Simulation summary

[r2SCAN] amorphous Fe86B14 (remark: a learned potential made the glass): S_vib(300 K) = 3.18 k_B per atom, zero-point energy (ZPE) = 44.9 meV per atom
[r2SCAN+rVV10] amorphous La54Y24Al22 oxynitride with 48% N (remark: a learned potential made the glass): S_vib(300 K) = 2.84 k_B per atom, zero-point energy (ZPE) = 58.5 meV per atom
[r2SCAN+rVV10] amorphous Si₀.₆₆Zn₀.₃₄O₁.₆₆ (remark: a learned potential made the glass): S_vib(300 K) = 2.03 k_B per atom, zero-point energy (ZPE) = 92.5 meV per atom
[r2SCAN+rVV10] amorphous Al₀.₇₂Zr₀.₂₈O₁.₆₄ (remark: a learned potential made the glass): S_vib(300 K) = 1.77 k_B per atom, zero-point energy (ZPE) = 84.3 meV per atom
[r2SCAN+rVV10] amorphous Ga23Se70Te7 (remark: a learned potential made the glass): S_vib(300 K) = 4.96 k_B per atom, zero-point energy (ZPE) = 26.1 meV per atom
[r2SCAN+rVV10] amorphous C₀.₅₉H₀.₄₁ (mass density 1.718 g cm⁻³) (remark: a learned potential made the glass): S_vib(300 K) = 0.692 k_B per atom, zero-point energy (ZPE) = 224 meV per atom
[r2SCAN+rVV10] amorphous Ta₀.₃₈Nb₀.₃Zr₀.₂₂Y₀.₁O₂.₂₉ (remark: a learned potential made the glass): S_vib(300 K) = 2.41 k_B per atom, zero-point energy (ZPE) = 70.3 meV per atom
[r2SCAN] amorphous B₃₅Fe₅₉Ga₆ (remark: a learned potential made the glass): S_vib(300 K) = 2.63 k_B per atom, zero-point energy (ZPE) = 57.9 meV per atom
[r2SCAN+rVV10] amorphous Si58B42 oxide (remark: a learned potential made the glass; the cells have voids): S_vib(300 K) = 1.66 k_B per atom, zero-point energy (ZPE) = 115 meV per atom
[r2SCAN] amorphous Al₁₀Cu₁₇.₉Ni₁₄.₆Ti₅Zr₅₂.₅ (remark: a learned potential made the glass): S_vib(300 K) = 4.28 k_B per atom, zero-point energy (ZPE) = 29.2 meV per atom
[r2SCAN+rVV10] 38.9ZnO–29.2MgO–23.8SnO2–8.1In2O3 glass (mol%) (remark: a learned potential made the glass): S_vib(300 K) = 2.48 k_B per atom, zero-point energy (ZPE) = 64.1 meV per atom
[r2SCAN+rVV10] amorphous In30Zn29Sn27Ge14 oxide (remark: a learned potential made the glass): S_vib(300 K) = 2.57 k_B per atom, zero-point energy (ZPE) = 65.0 meV per atom